tetragonal NiAu5P [P4/mmm] was studied in LAK, where its N(E) within ~0.2 eV of EF equals 0.573 states/eV per atom.